Simulation summary

Ba$_{3}$Mg$_{4}$Sn$_{4}$ (space group No. 71)
functional: r2SCAN
mean Bader charge (Ba): 1.17 e
mean Bader charge (Mg): 1.37 e
mean Bader charge (Sn): -2.25 e

ThNF (space group R-3m)
functional: r2SCAN
mean Bader charge (Th): 2.60 e
mean Bader charge (N): -1.76 e
mean Bader charge (F): -0.84 e

Sr2Ag4InSn3 (space group P-4m2)
functional: r2SCAN
mean Bader charge (Sr): 1.42 e
mean Bader charge (Ag): -0.57 e
mean Bader charge (In): 0.09 e
mean Bader charge (Sn): -0.22 e

NaAgMoBr$_{6}$ (space group No. 163)
functional: r2SCAN+U+rVV10
mean Bader charge (Na): 0.86 e
mean Bader charge (Ag): 0.58 e
mean Bader charge (Mo): 1.71 e
mean Bader charge (Br): -0.53 e

Rh$_{2}$SbTe (space group No. 187)
functional: r2SCAN
mean Bader charge (Rh): -0.33 e
mean Bader charge (Sb): 0.51 e
mean Bader charge (Te): 0.14 e

Ba$_{2}$ZnF$_{6}$ (space group No. 139)
functional: r2SCAN
mean Bader charge (Ba): 1.73 e
mean Bader charge (Zn): 1.49 e
mean Bader charge (F): -0.82 e

Hf$_{2}$Ti$_{4}$Al$_{3}$C$_{3}$ (space group No. 15)
functional: r2SCAN
mean Bader charge (Hf): 1.66 e
mean Bader charge (Ti): 1.42 e
mean Bader charge (Al): -0.88 e
mean Bader charge (C): -2.12 e

CaNi$_{4}$Zn$_{8}$ (space group No. 139)
functional: r2SCAN
mean Bader charge (Ca): 1.37 e
mean Bader charge (Ni): -0.42 e
mean Bader charge (Zn): 0.04 e

NaTl3Be2F8 (space group P-3m1)
functional: r2SCAN
mean Bader charge (Na): 0.91 e
mean Bader charge (Tl): 0.89 e
mean Bader charge (Be): 1.78 e
mean Bader charge (F): -0.89 e

BiMnSn$_{2}$Se$_{5}$ (space group No. 36)
functional: r2SCAN+rVV10
mean Bader charge (Bi): 1.12 e
mean Bader charge (Mn): 1.07 e
mean Bader charge (Sn): 0.91 e
mean Bader charge (Se): -0.80 e

Y2Au4Zn5 (space group Fmmm)
functional: r2SCAN
mean Bader charge (Y): 1.79 e
mean Bader charge (Au): -1.05 e
mean Bader charge (Zn): 0.12 e

SrScSi (space group No. 129)
functional: r2SCAN
mean Bader charge (Sr): 1.28 e
mean Bader charge (Sc): 1.31 e
mean Bader charge (Si): -2.59 e

Mo$_{3}$S$_{4}$ (space group No. 2)
functional: r2SCAN
mean Bader charge (Mo): 1.16 e
mean Bader charge (S): -0.87 e

LiTlUSe$_{3}$ (space group No. 63)
functional: r2SCAN+rVV10
mean Bader charge (Li): 0.87 e
mean Bader charge (Tl): 0.61 e
mean Bader charge (U): 1.97 e
mean Bader charge (Se): -1.15 e

TiMo$_{3}$N$_{4}$ (space group No. 221)
functional: r2SCAN
mean Bader charge (Ti): 1.83 e
mean Bader charge (Mo): 1.62 e
mean Bader charge (N): -1.67 e

NpIr$_{2}$B$_{2}$C (space group No. 139)
functional: r2SCAN
mean Bader charge (Np): 1.81 e
mean Bader charge (Ir): -0.64 e
mean Bader charge (B): 0.86 e
mean Bader charge (C): -2.25 e

Fr$_{3}$Na(O$_{2}$)$_{4}$ (space group No. 121)
functional: r2SCAN
mean Bader charge (Fr): 0.90 e
mean Bader charge (Na): 0.90 e
mean Bader charge (O): -0.45 e

SrCaPd$_{5}$Ge$_{2}$ (space group No. 123)
functional: r2SCAN
mean Bader charge (Sr): 1.30 e
mean Bader charge (Ca): 1.47 e
mean Bader charge (Pd): -0.56 e
mean Bader charge (Ge): 0.02 e

ScPd$_{4}$Zn$_{3}$ (space group No. 166)
functional: r2SCAN
mean Bader charge (Sc): 1.64 e
mean Bader charge (Pd): -0.69 e
mean Bader charge (Zn): 0.37 e

AuTi5N4 (space group R-3m)
functional: r2SCAN
mean Bader charge (Au): -1.18 e
mean Bader charge (Ti): 1.72 e
mean Bader charge (N): -1.85 e

ZnNi$_{2}$O$_{3}$(O$_{2}$) (space group No. 12)
functional: r2SCAN+U
mean Bader charge (Zn): 1.38 e
mean Bader charge (Ni): 1.37 e
mean Bader charge (O): -0.83 e

YIr$_{2}$O$_{6}$ (space group No. 162)
functional: r2SCAN
mean Bader charge (Y): 2.33 e
mean Bader charge (Ir): 1.92 e
mean Bader charge (O): -1.03 e

Cu2GaF6 (space group Pnnm)
functional: r2SCAN+U
mean Bader charge (Cu): 1.16 e
mean Bader charge (Ga): 2.19 e
mean Bader charge (F): -0.75 e

KSn$_{2}$(PO$_{4}$)$_{3}$ (space group No. 167)
functional: r2SCAN
mean Bader charge (K): 0.90 e
mean Bader charge (Sn): 2.80 e
mean Bader charge (P): 3.92 e
mean Bader charge (O): -1.52 e

CaFe$_{2}$Si$_{2}$B (space group No. 123)
functional: r2SCAN
mean Bader charge (Ca): 1.36 e
mean Bader charge (Fe): 0.02 e
mean Bader charge (Si): -0.40 e
mean Bader charge (B): -0.61 e

CaIr$_{2}$Si (space group No. 141)
functional: r2SCAN
mean Bader charge (Ca): 1.43 e
mean Bader charge (Ir): -1.40 e
mean Bader charge (Si): 1.37 e

NpRh$_{2}$Si$_{2}$ (space group No. 139)
functional: r2SCAN
mean Bader charge (Np): 1.54 e
mean Bader charge (Rh): -0.95 e
mean Bader charge (Si): 0.18 e

CaZn$_{6}$Si$_{2}$ (space group No. 123)
functional: r2SCAN
mean Bader charge (Ca): 1.37 e
mean Bader charge (Zn): 0.02 e
mean Bader charge (Si): -0.75 e

Fe$_{2}$ZrF$_{8}$ (space group No. 12)
functional: r2SCAN+U
mean Bader charge (Fe): 1.63 e
mean Bader charge (Zr): 2.90 e
mean Bader charge (F): -0.77 e

Ca2Li3Se6U (space group C2/m)
functional: r2SCAN
mean Bader charge (Li): 0.91 e
mean Bader charge (Ca): 1.49 e
mean Bader charge (U): 2.02 e
mean Bader charge (Se): -1.29 e

SrCa$_{3}$IrO$_{6}$ (space group No. 5)
functional: r2SCAN
mean Bader charge (Sr): 1.58 e
mean Bader charge (Ca): 1.56 e
mean Bader charge (Ir): 1.59 e
mean Bader charge (O): -1.31 e

YMgInAl (space group No. 47)
functional: r2SCAN
mean Bader charge (Y): 1.33 e
mean Bader charge (Mg): 1.36 e
mean Bader charge (In): -1.51 e
mean Bader charge (Al): -1.18 e